type-I clathrate Sr4Si23 was studied in r2SCAN, where its energy above the convex hull equals 87 meV atom⁻¹, its cohesive energy equals 4.34 eV/atom, its DOS(EF) equals 0.43 per eV per atom, its Sommerfeld constant without mass enhancement equals 27.5 mJ/(mol K²) and its mass per unit volume equals 3.07 g cm⁻³.
Within r2SCAN, L10 PtZn (P4/mmm) is found to have an energy above the convex hull of 40 meV atom⁻¹, a cohesive energy of 4.17 eV/atom, a DOS(EF) of 0.29 per eV per atom, a Sommerfeld constant without mass enhancement of 1.36 mJ/(mol K²), a mass per unit volume of 15.28 g cm⁻³ and a heat of formation with spin-orbit effects included of -0.556 eV/atom.
Within r2SCAN, the strontium ruthenium rhodium germanide SrRuRhGe2 (I-4m2, No. 119) is found to have an energy above the convex hull of 0.0 meV atom⁻¹, a cohesive energy of 4.98 eV/atom, a DOS(EF) of 0.42 per eV per atom, a Sommerfeld constant without mass enhancement of 4.95 mJ/(mol K²) and a mass per unit volume of 7.58 g cm⁻³.
intermetallic TiNiRhGa (I-4m2, No. 119) was studied in r2SCAN, where its energy above the convex hull equals 33 meV atom⁻¹, its cohesive energy equals 5.12 eV/atom, its DOS(EF) equals 0.21 per eV per atom, its Sommerfeld constant without mass enhancement equals 2.00 mJ/(mol K²) and its mass per unit volume equals 8.73 g cm⁻³.
intermetallic Pd5GaBi (P4/mmm, No. 123) was studied in r2SCAN, where its energy above the convex hull equals 33 meV atom⁻¹, its cohesive energy equals 4.04 eV/atom, its DOS(EF) equals 0.19 per eV per atom, its Sommerfeld constant without mass enhancement equals 3.15 mJ/(mol K²), its mass per unit volume equals 11.22 g cm⁻³ and its heat of formation with spin-orbit effects included equals -0.356 eV/atom.
Within r2SCAN, intermetallic Ti2IrPdGa2 (P-6m2, No. 187) is found to have an energy above the convex hull of 48 meV atom⁻¹, a cohesive energy of 5.12 eV/atom, a DOS(EF) of 0.68 per eV per atom, a Sommerfeld constant without mass enhancement of 9.66 mJ/(mol K²), a mass per unit volume of 9.87 g cm⁻³ and a heat of formation with spin-orbit effects included of -0.736 eV/atom.
the vanadium telluride VTe2 (R-3m, No. 166) was studied in r²SCAN+rVV10, where its energy above the convex hull equals 138 meV atom⁻¹, its cohesive energy equals 3.72 eV/atom, its DOS(EF) equals 0.15 per eV per atom, its Sommerfeld constant without mass enhancement equals 1.05 mJ/(mol K²), its mass per unit volume equals 6.50 g cm⁻³ and its heat of formation with spin-orbit effects included equals -0.404 eV/atom.
Sr2Au2Al (C2/c) was studied in r2SCAN, where its energy above the convex hull equals 49 meV atom⁻¹, its cohesive energy equals 3.49 eV/atom, its DOS(EF) equals 0.60 per eV per atom, its Sommerfeld constant without mass enhancement equals 7.10 mJ/(mol K²), its mass per unit volume equals 7.50 g cm⁻³ and its heat of formation with spin-orbit effects included equals -0.702 eV/atom.
Within r2SCAN, intermetallic Sr2Pt3In4 (P-62m, No. 189) is found to have an energy above the convex hull of 0.0 meV atom⁻¹, a cohesive energy of 4.18 eV/atom, a DOS(EF) of 0.42 per eV per atom, a Sommerfeld constant without mass enhancement of 8.82 mJ/(mol K²), a mass per unit volume of 9.49 g cm⁻³ and a heat of formation with spin-orbit effects included of -0.792 eV/atom.
intermetallic TaSn2 (Fddd, No. 70) was studied in r2SCAN, where its energy above the convex hull equals 47 meV atom⁻¹, its cohesive energy equals 4.82 eV/atom, its DOS(EF) equals 0.51 per eV per atom, its Sommerfeld constant without mass enhancement equals 3.63 mJ/(mol K²), its mass per unit volume equals 10.36 g cm⁻³ and its heat of formation with spin-orbit effects included equals 0.007 eV/atom.
Within r2SCAN, the copper silicide Cu2Si (Immm, No. 71) is found to have an energy above the convex hull of 101 meV atom⁻¹, a cohesive energy of 4.12 eV/atom, a DOS(EF) of 0.26 per eV per atom, a Sommerfeld constant without mass enhancement of 1.80 mJ/(mol K²) and a mass per unit volume of 7.20 g cm⁻³.
intermetallic YNiCu2Ga (Imm2, No. 44) was studied in r2SCAN, where its energy above the convex hull equals 97 meV atom⁻¹, its cohesive energy equals 4.20 eV/atom, its DOS(EF) equals 0.55 per eV per atom, its Sommerfeld constant without mass enhancement equals 6.50 mJ/(mol K²) and its mass per unit volume equals 7.22 g cm⁻³.
Within r2SCAN, Zr6PtZn (I4/mmm) is found to have an energy above the convex hull of 57 meV atom⁻¹, a cohesive energy of 5.50 eV/atom, a DOS(EF) of 0.71 per eV per atom, a Sommerfeld constant without mass enhancement of 13.28 mJ/(mol K²), a mass per unit volume of 8.02 g cm⁻³ and a heat of formation with spin-orbit effects included of -0.335 eV/atom.
intermetallic Y2Ir2Cu (Immm, No. 71) was studied in r2SCAN, where its energy above the convex hull equals 0.0 meV atom⁻¹, its cohesive energy equals 5.99 eV/atom, its DOS(EF) equals 0.56 per eV per atom, its Sommerfeld constant without mass enhancement equals 6.55 mJ/(mol K²), its mass per unit volume equals 10.66 g cm⁻³ and its heat of formation with spin-orbit effects included equals -0.704 eV/atom.
Within r2SCAN, intermetallic ZrAgAl (Imma, No. 74) is found to have an energy above the convex hull of 30 meV atom⁻¹, a cohesive energy of 4.39 eV/atom, a DOS(EF) of 0.52 per eV per atom, a Sommerfeld constant without mass enhancement of 3.66 mJ/(mol K²) and a mass per unit volume of 6.85 g cm⁻³.
Within r2SCAN, YPd2B2C (I4/mmm) is found to have an energy above the convex hull of 64 meV atom⁻¹, a cohesive energy of 5.94 eV/atom, a DOS(EF) of 0.47 per eV per atom, a Sommerfeld constant without mass enhancement of 6.66 mJ/(mol K²) and a mass per unit volume of 7.33 g cm⁻³.
Within r2SCAN, intermetallic FeCo2Ni (I-4m2, No. 119) is found to have an energy above the convex hull of 80 meV atom⁻¹, a cohesive energy of 4.74 eV/atom, a DOS(EF) of 0.67 per eV per atom, a Sommerfeld constant without mass enhancement of 6.36 mJ/(mol K²) and a mass per unit volume of 8.83 g cm⁻³.
Within r2SCAN, intermetallic Ni5Rh3 (I-4m2, No. 119) is found to have an energy above the convex hull of 17 meV atom⁻¹, a cohesive energy of 4.93 eV/atom, a DOS(EF) of 0.90 per eV per atom, a Sommerfeld constant without mass enhancement of 16.96 mJ/(mol K²) and a mass per unit volume of 10.39 g cm⁻³.
the scandium nickel phosphide ScNi4P2 (P42/mnm, No. 136) was studied in r2SCAN, where its energy above the convex hull equals 0.0 meV atom⁻¹, its cohesive energy equals 5.06 eV/atom, its DOS(EF) equals 0.68 per eV per atom, its Sommerfeld constant without mass enhancement equals 11.20 mJ/(mol K²) and its mass per unit volume equals 6.75 g cm⁻³.
Within r2SCAN, intermetallic BaCuZnGa (R3m, No. 160) is found to have an energy above the convex hull of 47 meV atom⁻¹, a cohesive energy of 2.84 eV/atom, a DOS(EF) of 0.53 per eV per atom, a Sommerfeld constant without mass enhancement of 5.00 mJ/(mol K²) and a mass per unit volume of 5.91 g cm⁻³.
Within r2SCAN, the calcium palladium copper antimonide Ca2PdCuSb2 (P-6m2, No. 187) is found to have an energy above the convex hull of 29 meV atom⁻¹, a cohesive energy of 3.75 eV/atom, a DOS(EF) of 0.28 per eV per atom, a Sommerfeld constant without mass enhancement of 3.96 mJ/(mol K²), a mass per unit volume of 5.63 g cm⁻³ and a heat of formation with spin-orbit effects included of -0.871 eV/atom.
L1₀-ordered AgAu was studied in r2SCAN, where its energy above the convex hull equals 0.0 meV atom⁻¹, its cohesive energy equals 3.22 eV/atom, its DOS(EF) equals 0.26 per eV per atom, its Sommerfeld constant without mass enhancement equals 1.22 mJ/(mol K²), its mass per unit volume equals 14.58 g cm⁻³ and its heat of formation with spin-orbit effects included equals -0.077 eV/atom. Experimentally, Ag0.5Au0.5 (alloy, Fm-3m) has a formation enthalpy of -0.95 kcal/mol, or -0.0412 eV/atom (solid solution).
Within r²SCAN+rVV10, the iron gallium sulfide Fe2Ga2S5 (P63/mmc, No. 194) is found to have an energy above the convex hull of 41 meV atom⁻¹, a cohesive energy of 4.14 eV/atom, a DOS(EF) of 0.56 per eV per atom, a Sommerfeld constant without mass enhancement of 11.88 mJ/(mol K²) and a mass per unit volume of 4.03 g cm⁻³.
Within r2SCAN, the barium yttrium platinum oxide Ba4YPt3O12 (C2/m, No. 12) is found to have an energy above the convex hull of 7 meV atom⁻¹, a cohesive energy of 5.29 eV/atom, a DOS(EF) of 0.40 per eV per atom, a Sommerfeld constant without mass enhancement of 18.8 mJ/(mol K²), a mass per unit volume of 7.78 g cm⁻³ and a heat of formation with spin-orbit effects included of -2.137 eV/atom.